{"compound": "Na3Sr2YbBi3", "space_group": "Amm2", "method": "r2SCAN+rVV10", "energy above hull [meV/atom]": 17, "cohesive energy [eV/atom]": 2.77, "states at Fermi level [per eV per atom]": 0.09, "unenhanced Sommerfeld coefficient [mJ/(mol K²)]": 1.89, "density [g/cm³]": 6.08, "formation energy with spin-orbit coupling [eV/atom]": -0.830}
{"compound": "Ni₂TeO₆", "space_group": "P4₂/mnm, no. 136", "method": "r2SCAN+U", "energy above hull [meV/atom]": 69, "states at Fermi level [per eV per atom]": 0.17, "unenhanced Sommerfeld coefficient [mJ/(mol K²)]": 3.60, "density [g/cm³]": 6.22, "formation energy with spin-orbit coupling [eV/atom]": -1.032}
{"compound": "Y₅FeAg₂", "space_group": "Pbam, no. 55", "method": "r2SCAN", "energy above hull [meV/atom]": 101, "cohesive energy [eV/atom]": 3.94, "states at Fermi level [per eV per atom]": 0.83, "unenhanced Sommerfeld coefficient [mJ/(mol K²)]": 15.68, "density [g/cm³]": 5.83}
{"compound": "CaMg₃₀HfO₃₂", "space_group": "P4/mmm, no. 123", "method": "r2SCAN", "energy above hull [meV/atom]": 91, "cohesive energy [eV/atom]": 5.24, "states at Fermi level [per eV per atom]": 0.07, "unenhanced Sommerfeld coefficient [mJ/(mol K²)]": 9.6, "density [g/cm³]": 3.92, "formation energy with spin-orbit coupling [eV/atom]": -2.889}
{"compound": "LaAuSn", "space_group": "P6̄m2, no. 187", "method": "r2SCAN", "energy above hull [meV/atom]": 50, "cohesive energy [eV/atom]": 4.44, "states at Fermi level [per eV per atom]": 0.74, "unenhanced Sommerfeld coefficient [mJ/(mol K²)]": 5.25, "density [g/cm³]": 9.40, "formation energy with spin-orbit coupling [eV/atom]": -0.925}
{"compound": "TiSbTe", "space_group": "Immm, no. 71", "method": "r2SCAN", "energy above hull [meV/atom]": 38, "cohesive energy [eV/atom]": 3.75, "states at Fermi level [per eV per atom]": 0.15, "unenhanced Sommerfeld coefficient [mJ/(mol K²)]": 1.05, "density [g/cm³]": 7.05, "formation energy with spin-orbit coupling [eV/atom]": -0.582}
{"compound": "YFeNiSi₂", "space_group": "I4̄m2, no. 119", "method": "r2SCAN", "energy above hull [meV/atom]": 10, "cohesive energy [eV/atom]": 5.27, "states at Fermi level [per eV per atom]": 0.55, "unenhanced Sommerfeld coefficient [mJ/(mol K²)]": 6.50, "density [g/cm³]": 5.72}
{"compound": "LiYPb2", "space_group": "P4/mmm", "method": "r2SCAN", "energy above hull [meV/atom]": 9, "cohesive energy [eV/atom]": 3.35, "states at Fermi level [per eV per atom]": 0.39, "unenhanced Sommerfeld coefficient [mJ/(mol K²)]": 3.68, "density [g/cm³]": 8.31, "formation energy with spin-orbit coupling [eV/atom]": -0.544}
{"compound": "HfCoGe₂", "space_group": "P4/nmm, no. 129", "method": "r2SCAN", "energy above hull [meV/atom]": 38, "cohesive energy [eV/atom]": 5.15, "states at Fermi level [per eV per atom]": 0.40, "unenhanced Sommerfeld coefficient [mJ/(mol K²)]": 3.72, "density [g/cm³]": 10.07, "formation energy with spin-orbit coupling [eV/atom]": -0.434}
{"compound": "V₂Pd₈Si", "space_group": "Immm, no. 71", "method": "r2SCAN", "energy above hull [meV/atom]": 59, "cohesive energy [eV/atom]": 4.60, "states at Fermi level [per eV per atom]": 0.65, "unenhanced Sommerfeld coefficient [mJ/(mol K²)]": 16.9, "density [g/cm³]": 10.01}
{"compound": "Ni2PtZn", "space_group": "I4/mmm", "method": "r2SCAN", "energy above hull [meV/atom]": 100, "cohesive energy [eV/atom]": 4.33, "states at Fermi level [per eV per atom]": 0.92, "unenhanced Sommerfeld coefficient [mJ/(mol K²)]": 8.64, "density [g/cm³]": 12.64, "formation energy with spin-orbit coupling [eV/atom]": -0.214}
{"compound": "YAgAl", "space_group": "C2/m, no. 12", "method": "r2SCAN", "energy above hull [meV/atom]": 26, "cohesive energy [eV/atom]": 3.97, "states at Fermi level [per eV per atom]": 0.50, "unenhanced Sommerfeld coefficient [mJ/(mol K²)]": 3.51, "density [g/cm³]": 5.75}
{"compound": "MgZr₂Co₂", "space_group": "P4/mbm, no. 127", "method": "r2SCAN", "energy above hull [meV/atom]": 112, "cohesive energy [eV/atom]": 4.65, "states at Fermi level [per eV per atom]": 1.00, "unenhanced Sommerfeld coefficient [mJ/(mol K²)]": 11.85, "density [g/cm³]": 6.28}
{"compound": "YPtCu", "space_group": "P6̄m2, no. 187", "method": "r2SCAN", "energy above hull [meV/atom]": 98, "cohesive energy [eV/atom]": 5.37, "states at Fermi level [per eV per atom]": 0.57, "unenhanced Sommerfeld coefficient [mJ/(mol K²)]": 4.05, "density [g/cm³]": 10, "formation energy with spin-orbit coupling [eV/atom]": -0.783}
{"compound": "Y₆Ir₅Ga₇", "space_group": "P6₃/mcm, no. 193", "method": "r2SCAN", "energy above hull [meV/atom]": 0.0, "cohesive energy [eV/atom]": 5.38, "states at Fermi level [per eV per atom]": 0.49, "unenhanced Sommerfeld coefficient [mJ/(mol K²)]": 21.1, "density [g/cm³]": 10.09, "formation energy with spin-orbit coupling [eV/atom]": -0.923}
{"compound": "Sc12Cu5In", "space_group": "Immm", "method": "r2SCAN", "energy above hull [meV/atom]": 27, "cohesive energy [eV/atom]": 4.12, "states at Fermi level [per eV per atom]": 0.71, "unenhanced Sommerfeld coefficient [mJ/(mol K²)]": 30.1, "density [g/cm³]": 4.36}